We ran DFT (PBEsol) on matlockite-type SrFCl [P4/nmm] and found that its volume of the unit cell is 115.3 Å³ and its number of formula units Z is 2. We ran rev-vdW-DF2 on 1T-PtS₂ and found that its volume of the unit cell (Z = 1) is 55.87 Å³. When CuAgCl₈ [C2] is calculated with rev-vdW-DF2 (remark: doubtful: two programs disagree under rev-vdW-DF2), the volume of the unit cell is 541.4 Å³, the number of atoms in the cell is 20 and the volume per atom is 27.07 Å³. We ran r2SCAN meta-GGA on Fe2NiPt9 [P4/mmm] and found that its volume of the unit cell (Z = 1) is 174.5 Å³ and its volume per atom is 14.54 Å³. When ScPbSe3 [Cmc21] is calculated with r²SCAN+rVV10, the volume of the unit cell (Z = 4) is 537.4 Å³. When beta-HgS [F4̄3m] is calculated with BLYP, the volume of the unit cell (8 atoms) is 232.8 Å³ and the volume per atom is 29.09 Å³. We ran MS0 on LaCuSe₂ [Pmma] and found that its volume of the unit cell is 220.4 Å³ and its number of atoms in the cell is 8. We ran r2SCAN meta-GGA on NaLiZnSeS [Cm] and found that its volume of the unit cell is 390.2 Å³, its number of formula units Z is 4 and its volume per atom is 19.51 Å³. We ran r2SCAN meta-GGA on PdVSe₄ [P6₃/mmc] and found that its volume of the unit cell is 256.2 Å³ and its number of formula units Z is 2. We ran r2SCAN meta-GGA on K₄Cd₂SnAs₄ [I4̄2m] and found that its volume of the unit cell is 670.6 Å³ and its number of atoms in the cell is 22. We ran rev-vdW-DF2 on Ca₄Ag₄Te₄ICl₃ [Cm] and found that its volume of the unit cell is 910.9 Å³ and its number of atoms in the cell is 32. We ran HSE06 hybrid DFT on Sr₂ZnCd₃Ge₂Si₂ [C2] and found that its volume of the unit cell is 450.2 Å³ and its number of formula units Z is 2. When BaAgCuSb2 [P4/nmm] is calculated with PET-MAD-S 1.6 (machine-learned potential), the volume of the unit cell is 250.7 Å³ and the number of atoms in the cell is 10. When LaBiSbO6 [P21/c] is calculated with r²SCAN+rVV10, the volume of the unit cell (Z = 8) is 992.9 Å³ and the volume per atom is 13.79 Å³. We ran r²SCAN+D3(BJ) on Y₂Ir₂In [Immm] and found that its volume of the unit cell is 211.8 Å³, its number of atoms in the cell is 10 and its volume per atom is 21.18 Å³. We ran DFT-LDA on B2 RuAl [Pm-3m] and found that its volume of the unit cell (2 atoms) is 25.87 Å³.